First-principles data

[r2SCAN meta-GGA] Ca11Fe2N10 in Cm, temperature: 300 (remark: without scattering by spins): lattice thermal conductivity in its best direction at 300 K by the Boltzmann equation in r2SCAN = 3.93 W/(m K), mean lattice thermal conductivity with one isotope of each element at 300 K by the Boltzmann equation in r2SCAN = 2.98 W/(m K), lattice thermal conductivity along a at 300 K by the Boltzmann equation in r2SCAN = 3.93 W/(m K), lattice thermal conductivity along b at 300 K by the Boltzmann equation in r2SCAN = 2.64 W/(m K), lattice thermal conductivity along c at 300 K by the Boltzmann equation in r2SCAN = 2.36 W/(m K)
[r2SCAN+rVV10] As3Cd3GeHg3RbS12 in R3, temperature: 300: lattice thermal conductivity in its best direction at 300 K by the Boltzmann equation in r2SCAN = 0.42 W/(m K), mean lattice thermal conductivity with one isotope of each element at 300 K by the Boltzmann equation in r2SCAN = 0.37 W/(m K), share of the heat-carrying phonons' scattering that is by four-phonon collisions at 300 K by the Boltzmann equation in r2SCAN = 25.5 %, free path beyond which half of the heat is carried at 300 K by the Boltzmann equation in r2SCAN = 6.8 nm, lattice thermal conductivity along a at 300 K by the Boltzmann equation in r2SCAN = 0.34 W/(m K), lattice thermal conductivity along b at 300 K by the Boltzmann equation in r2SCAN = 0.34 W/(m K)